First-principles data

| Crystal | Space group | Functional | Result |
|---|---|---|---|
| SrGa2O4 | Fd-3m | r2SCAN | lattice constant a 8.891 Å; density 5.501 g/cm³; mean distance to the nearest neighbour 2.076 Å; mean distance from Sr to its 4 nearest neighbours 2.267 Å |
| NbCo₂Zn | #225 | r2SCAN | theoretical band gap 0.0 eV |